First-principles data

According to r²SCAN+rVV10, for the best-conducting or the mean polarisation, orthorhombic Ag2Te3 (Fdd2) (remark: above a zero of ε1 at 0.25 eV that is too damped to count) has an energy of the lowest-lying plasmon mode for the most conducting or the mean polarization of 14.61 eV.
According to r²SCAN+rVV10, for the best-conducting or the mean polarisation, tetragonal MnFeAl (P4/nmm) (remark: above a zero of ε1 at 3.21 eV that is too damped to count) has an energy of the lowest-lying plasmon mode for the most conducting or the mean polarization of 16.79 eV.